Computed values

BaGeSb in P-6m2, No. 187 by r²SCAN-L -> volume 33.0 Å³/atom
Pd₇Ca₆Li₁₆ in Fm-3m, No. 225 by DFT (r2SCAN) -> volume 18.9 Å³/atom